Simulation summary

crystal  space group  theory  remark  net moment per formula unit [μB]
Os2HfGa  No. 225  r2SCAN  -  0.00
NaGeB6  No. 74  r2SCAN  -  0.00
Al(OH)3  R3c  r2SCAN+rVV10  -  0.00
C15 GdFe2  -  BEEF-vdW  -  3.40
WTi2O6  No. 5  BLYP  another spin order may be lower  1.15
RbAg2LuF6  No. 146  PBE0  -  0.00
Li6MgTe4  P42/nmc  r2SCAN+rVV10  -  0.00
LaCo2Ge2  No. 129  r2SCAN  -  0.00
Cr3Se3S  No. 8  r2SCAN  -  10.00
Ta5Fe  No. 123  AM05  -  0.38
KTi3Sb4Te  No. 191  r2SCAN+rVV10  -  0.00
SmAu2Ge2  No. 139  PBEsol  4f moments left out  0.00
TiMnAl2  No. 123  r2SCAN  -  2.91
BeMnO2  I-42d  r2SCAN+U  -  0.00
perovskite RbMnF3  No. 221  AM05  -  0.00
GaP  No. 194  r2SCAN  -  0.00
Tl2CuScBr6  No. 225  r2SCAN  -  0.00
LiCuO2  No. 15  r2SCAN+U  -  0.00
Li2Mn3PuS6  No. 12  r2SCAN  -  0.00
SrCu2Sn2Bi4  No. 1  r2SCAN  -  0.00
ThCoGe  No. 194  r2SCAN  -  0.8
Sc8SbTe3  No. 6  r2SCAN  -  0.95
Cu3Ga  No. 194  r2SCAN  -  0.00
Mg2NiH4  P41212  r2SCAN  -  0.00